Calculated properties

r2SCAN+U run on SrMnC2O6 (R-3, #148), (01-12)-oriented surface, terminated by a half-occupied layer of O, with C, O, a half-occupied layer of O and SrMn beneath, from the bulk band edges finished: surface electron affinity = 2.07 eV
DFT-r2SCAN run on AlSc2N3 (Immm, #71), at 10 GPa finished: lowest optical phonon at the zone centre (negative if imaginary) = 143.7 cm⁻¹, mean lattice thermal conductivity at 300 K = 18.45 W/(m K), mean lattice thermal conductivity at 300 K with a single isotope of each element = 18.45 W/(m K)
r2SCAN+rVV10 run on C12H6N2O4Pb (Pmn2_1, #31) finished: mean Bader charge (Pb) = 1.47 e, mean Bader charge (C) = 0.47 e, mean Bader charge (O) = -1.26 e, mean Bader charge (N) = -1.32 e, mean Bader charge (H) = 0.10 e
DFT-r2SCAN run on antiperovskite Pt3SrP finished: mean Bader basin volume (Sr) = 16.1 Å³, mean Bader basin volume (Pt) = 20.7 Å³, mean Bader basin volume (P) = 13.9 Å³
r2SCAN+rVV10 run on GeSe3 (C222_1, #20) finished: density = 4.51 g/cm³, energy above competing phases = 38 meV/atom, cohesive energy = 3.23 eV/atom [experimental value: GeSe3 (amorphous): density = 4.355 g/cm³ (293 K)]
CHGNet 0.3.0 (machine-learned potential) run on NaLiMgZrSe4 (P2/m), -0.5% uniaxial strain along [100] finished: volume = 22.6 Å³/atom
optB88-vdW run on RhLaAsO (P4/nmm, #129), neutral Rh vacancy defect, periodic cell with 32 atoms finished: density of states within about 0.4 eV of the Fermi level = 0.391 states/eV per atom
r2SCAN+rVV10 run on MgY4Se7 (Cm, #8) finished: bulk modulus = 67 GPa
dielectric-dependent PBE0 run on a-AlLaO3 in contact with Ga2AsSb (remark: a learned potential made the glass; this method failed its lab check) finished: calculated insulator gap = 6.144 eV
DFT-r2SCAN run on Ni2GeSi3 (P-4m2, #115) finished: density = 5.59 g/cm³, energy above competing phases = 70 meV/atom, cohesive energy = 4.80 eV/atom, states at Fermi level = 0.29 per eV per atom
DFT-r2SCAN run on Au2MnHf6 (Pmc2_1, #26) finished: magnetic moment = 0.00 μB/atom
HSE06+BSE run on germanium(IV) oxide (GeO2) (Pna2_1, #33) finished: binding energy of the lowest direct exciton = 1.046 eV, energy of the lowest bright exciton = 4.943 eV, refractive index at 589 nm with excitons = 1.751 [experimental value: GeO2 (amorphous): refractive index = 1.607 (at 589 nm)]
TASK run on Ti2Sb2TeSe (Imm2), at 0.5 GPa finished: density of states within about 0.2 eV of the Fermi level = 0.181 states/eV per atom
r2SCAN+rVV10 run on non-crystalline Ga8Sb48Te44 (remark: a learned potential made the glass) finished: density = 5.86 g/cm³
DFT-r2SCAN run on Bi2Ir3SeS (R3m, #160) finished: density = 12.89 g/cm³, energy above competing phases = 243 meV/atom, cohesive energy = 4.53 eV/atom, states at Fermi level = 0.24 per eV per atom
DFT-r2SCAN run on Al4NiLa2Si2 (I4/mmm, #139) finished: volume = 19.7 Å³/atom
DFT-r2SCAN run on HoKP4O12 (C2/c, #15), for T = 600 K finished: frequency below which heat is carried in 100 nm grains (50%) = 72 cm-1, frequency below which heat is carried in 100 nm grains (90%) = 805 cm-1
DFT-r2SCAN run on Mn13Si3 (P4mm, #99) finished: states at the Fermi level per eV per atom of its element (Mn 3d) = 0.62, states at the Fermi level per eV per atom of its element (Si 3p) = 0.20
DFT-HSE06 run on VFeMgO4 (Imma, #74) finished: largest atomic moment = 4.00 μB, magnetisation = 0.47 T
r2SCAN+rVV10 shifted to the HSE06 gap run on C17H12ClNO (P-1) finished: refractive index at long wavelengths = 1.88, electronic permittivity = 3.55, refractive index at 589 nm = 1.97, birefringence at long wavelengths = 0.500, birefringence at 589 nm = 0.598, Abbe number = 12
DFT-HSE06 run on BiAsSe3 (P2_1/m, #11) finished: calculated band gap = 0.85 eV
r2SCAN+D4 run on BiSb2Te3 (P-3m1, #164) finished: magnetic moment = 0.00 μB/atom
r2SCAN+U run on lithium ditungstate (Li2W2O7) (P-1, #2) finished: density = 6.03 g/cm³, energy above competing phases = -4 meV/atom
DFT-r2SCAN run on Al4HfSc5 (P4/mmm, #123) finished: formation energy = -0.37 eV/atom
DFT-r2SCAN run on MgB2O4 (C2/c) finished: field gradient Vzz (Mg) = -1.35 ×10²¹ V/m², field gradient's asymmetry (Mg) = 0.06, quadrupole coupling size (Mg) = 6.48 MHz, highest NQR line (Mg) = 1.94 MHz, field gradient Vzz (B) = -0.55 ×10²¹ V/m², field gradient's asymmetry (B) = 0.54
DFT-r2SCAN run on SnScH (P-6m2, #187) finished: permittivity at 633 nm (ε1) = 7.4, permittivity at 633 nm (ε2) = 17
DFT-HSE06 run on zinc blende SiGe, Ge vacancy defect complexed with an interstitial O atom, chemically ordered alloy (remark: v_Ge–O_i can rearrange into a lower defect; shallow levels aren't counted) finished: highest stable charge = 0 e
r2SCAN+U run on MnMgCa3O6 (R-3c, #167) finished: largest spin moment within a sphere = 2.58 μB, mean spin splitting in the top 1 eV of filled states = 0.011 eV, mean spin splitting in the bottom 1 eV of empty states = 0.006 eV, best other order less best altermagnet = 1.4 meV per magnetic atom
r2SCAN+U+rVV10 shifted to the HSE06 gap run on MnHg2Rb3Cl9 (P-3m1, #164) finished: calculated onset above band gap = 1.40 eV, onset of direct absorption at 10 per μm = 3.34 eV, direct absorption at 589 nm = 0.37 per μm, efficiency of an ideal solar cell 0.5 μm thick by direct absorption = 6.7 %
DFT-HSE06 run on Pd3V (P6_3/mmc, #194), (0001)-oriented surface, film thickness 6.6 Å (remark: doubtful: the cells may be in different spin or electronic states, so their differences needn't come from the stated change) finished: magnetic moment = 0.52 μB/atom
r2SCAN+rVV10 run on AlF3(11−20) (rhombohedral trifluoride type) with an Ag(001) overlayer finished: spacing = 2.52 Å
DFT-r2SCAN run on In2S2Se (C2/c) finished: formation energy = -0.72 eV/atom